Simulation summary

* ordered MoS1.5Se0.5 (space group Pmn21): MACE-MPA-0+D3(BJ) (machine-learned potential) unit cell volume (12 atoms) 219.5 Å³
* Hf3MoC4 (space group I4/mmm): PBEsol unit cell volume 185.7 Å³, number of atoms in the cell 16, volume per atom 11.61 Å³
* hafnium cobalt nitride Hf2CoN2 (space group I4/mmm): MACE-MPA-0 (machine-learned potential) cell volume (Z = 2) 116.5 Å³, volume per atom 11.65 Å³
* scandium vanadium carbide Sc2V3C4 (space group I4/m): r2SCAN volume of the conventional unit cell 816.5 Å³, number of formula units Z 8, volume per atom 11.34 Å³
* tetragonal SiS2: r2SCAN cell volume 268.3 Å³, number of formula units Z 4
* Os (space group P63/mmc): r2SCAN+rVV10 unit cell volume 27.82 Å³, number of atoms in the cell 2
* HfSeTe (space group P3m1): optB86b-vdW unit cell volume 82.21 Å³, number of atoms in the cell 3, volume per atom 27.40 Å³
* palladium nickel manganese nitride Pd3Ni3Mn2N2 (space group P4mm): SevenNet-l3i5 (machine-learned potential) cell volume V 125.2 Å³, number of formula units Z 1, volume per atom 12.52 Å³
* CdZnGa3As3S2 (space group Pmn21): r2SCAN volume of the conventional unit cell 451.6 Å³, number of formula units Z 2
* La6N4SeS (space group C2/m): MACE-MPA-0 (machine-learned potential) cell volume V 508.8 Å³, number of atoms in the cell 24
* cubic TiC: PBE volume of the unit cell (8 atoms) 81.47 Å³, volume per atom 10.18 Å³
* MgFeRu intermetallic (space group Imma): r2SCAN volume of the conventional unit cell 182.4 Å³, number of atoms in the cell 12, volume per atom 15.20 Å³
* AsF3 (space group Ama2): r2SCAN+rVV10 unit cell volume (Z = 4) 245.0 Å³
* ZrSiS (space group P4/nmm): PBEsol volume of the unit cell (Z = 2) 99.38 Å³, volume per atom 16.56 Å³
* α-SnO (space group P4/nmm): BEEF-vdW volume of the unit cell (4 atoms) 79.68 Å³
* Pa2Mo (space group I4/mmm): r2SCAN unit-cell volume 126.8 Å³, number of atoms in the cell 6
* GaPSiTe (space group P3m1): PET-OMat-S+D3(BJ) (machine-learned potential) conventional cell volume (4 atoms) 93.73 Å³, volume per atom 23.43 Å³
* GeSi2 (space group I41/amd): r2SCAN unit cell volume (Z = 4) 250.5 Å³
* orthorhombic KCN (space group Pmmn): r2SCAN volume of the conventional unit cell 135.4 Å³, number of atoms in the cell 6
* indium aluminum oxide InAl11O17 (space group P63/mmc): PET-OMat-S (machine-learned potential) unit cell volume (58 atoms) 638.3 Å³
* gallium vanadium oxide GaV3O9 (space group P63/m): r2SCAN cell volume V (Z = 2) 470.3 Å³
* Nb2Pt2Ag5Pd3 intermetallic (space group Cm): PET-MAD-S 1.6 (machine-learned potential) volume of the unit cell (Z = 2) 392.5 Å³, volume per atom 16.35 Å³
* yttrium cobalt oxide Y2Co2O7 (space group Fd-3m): r2SCAN+U unit cell volume 950.4 Å³, number of atoms in the cell 88
* Sr2CuAu3Al4 intermetallic (space group P-4m2): r2SCAN volume of the conventional unit cell (Z = 1) 207.6 Å³